Computed values

1. strontium calcium germanide (SrCaGe) (Pnma): derived from HSE06, and from the study of doping limits (r²SCAN, against HSE06's band edges) energy difference between the n-type and p-type doping limits 1.92 eV